Simulation summary

r2SCAN gives CaGa2Sb2 (space group R-3m) a unit cell volume (hexagonal axes, 15 atoms) of 418.5 Å³ and a volume per atom of 27.90 Å³.